First-principles data

## triclinic cupric arsenate (space group P1̄, No. 2)
DFT-HSE06 results
calculated band-gap energy: 3.96 eV